{"compound": "barium hexafluoronickelate(IV)", "space_group": "R-3m", "system": "+1.5% isotropic strain within the (0001) plane", "method": "r2SCAN meta-GGA", "V/N [A^3/atom]": 13.7}
{"compound": "SmPdCd", "space_group": "P-62m", "method": "r2SCAN meta-GGA", "V/N [A^3/atom]": 22.2}
{"compound": "Hf2ZrRh", "space_group": "P4/mmm", "method": "DFT (PBEsol)", "V/N [A^3/atom]": 19.2}
{"compound": "Ni6Al5Si", "space_group": "Cmmm", "method": "HSEsol", "V/N [A^3/atom]": 11.3}
{"compound": "Li2TlSbBr6", "space_group": "R-3", "method": "r2SCAN meta-GGA", "V/N [A^3/atom]": 33.1}
{"compound": "TaWRu2Co4", "space_group": "P4mm", "method": "SevenNet-0 (machine-learned potential)", "V/N [A^3/atom]": 12.9}
{"compound": "double perovskite strontium aluminum niobate", "system": "+1.5% isotropic strain within the (001) plane", "method": "HSE06 hybrid DFT", "V/N [A^3/atom]": 12.0}
{"compound": "In2GaAlP4", "space_group": "R3m", "system": "-1.6% isotropic strain within the (0001) plane", "method": "GFN1-xTB (tight binding)", "V/N [A^3/atom]": 23.5}